Computed values

Q: What does r²SCAN give for Sm3NiGaS7 (P63)?
A: The rms displacement along one axis at 0 K (Sm) is 0.036 Å, the rms displacement along one axis at 0 K (Ni) is 0.047 Å, the rms displacement along one axis at 0 K (Ga) is 0.042 Å and the rms displacement along one axis at 0 K (S) is 0.051 Å.

Task: estimate the SevenNet-0 (machine-learned potential) result for PdCu2Sn4 (R-3m).
Answer: lowest optical phonon at the zone centre (negative if imaginary) 53.27 cm⁻¹

Task: estimate the r²SCAN result for Ca2Hf7O16 (R-3).
Answer: hole mass (harmonic mean over directions) 3.459 m_e

Task: estimate the DD-RSH-CAM result for yttrium substituting for silicon in 3C-SiC (F-43m).
Answer: transition level above valence band (+1/0) 0.67 eV, transition level below conduction band (+1/0) 1.79 eV, transition level above valence band (0/-1) 1.16 eV and transition level below conduction band (0/-1) 1.30 eV

Task: estimate the r²SCAN result for the (001) surface of La2IrAgZn (P21/m) (ending in LaAgZn over Ir).
Answer: tensile surface stress averaged over directions 0.0 N/m

Q: What does r²SCAN give for YbCd4O(BO3)3 (Cm)?
A: The energy of formation is -2.18 eV per atom.

Q: What does r²SCAN give for Ga2SnF8 (P-3m1)?
A: The energy above hull is 131 meV/atom, the cohesive energy is 4.09 eV/atom, the density is 4.33 g/cm³ and the formation energy with spin-orbit coupling is -2.633 eV/atom.

Q: What does PET-OMat-S (machine-learned potential) give for CrFe4Pt (F-43m)?
A: The volume is 12.5 Å³ per atom.

Q: What does r²SCAN give for K2PbF4 (P21/c)?
A: The shear modulus is 10 GPa and the Young's modulus is 27 GPa.

Task: estimate the HSEsol, of the electrons alone, at long wavelengths result for Cr4Ti5GeO18 (P-1).
Answer: refractive index 2.301 and birefringence 0.147

Task: estimate the r2SCAN+U shifted to the HSE06 gap result for HgZnNi2F8 (Cmmm).
Answer: refractive index at 589 nm (along a) 1.60, refractive index at 589 nm (along b) 1.60 and refractive index at 589 nm (along c) 1.63

Task: estimate the r2SCAN with HSE06 band edges result for an indium antisite on the magnesium site in normal spinel MgIn2S4 (growth conditions giving the lowest defect formation energy).
Answer: formation energy with Fermi level in mid gap -0.66 eV

Task: estimate the r²SCAN result for ZrFe2B4 (Immm).
Answer: computed band gap 0.00 eV

Q: What does HSE06 + spin-orbit coupling give for p-type transport in BiCuOS (P4/nmm)?
A: The Seebeck coefficient at 300 K (doping 1e+18 per cm³) is 635 μV/K, the Seebeck coefficient at 300 K (doping 1e+19 per cm³) is 438 μV/K, the Seebeck coefficient at 300 K (doping 1e+20 per cm³) is 247 μV/K and the Seebeck coefficient at 300 K (doping 1e+21 per cm³) is 99 μV/K.

Task: estimate the r²SCAN result for SrCa3Ag8 (R3m).
Answer: absorption of a small sphere in water (400 to 700 nm) 59 μm²/μm³ and absorption of a small sphere in water (700 to 1350 nm) 2.2 μm²/μm³

Task: estimate the r2SCAN + spin-orbit coupling result for SrMgNi4 (F-43m).
Answer: spin magnetisation 0.19 T